Calculated properties

When orthorhombic In₂Au₅Ca in Immm is calculated with DFT-r2SCAN, the states at the Fermi level is 0.31 per eV per atom. When La3Ir2Al4 in C2/m is calculated with DFT-r2SCAN, the reflectance (450 nm) is 51 %, the reflectance (550 nm) is 52 %, the reflectance (633 nm) is 55 % and the reflectance (650 nm) is 56 %.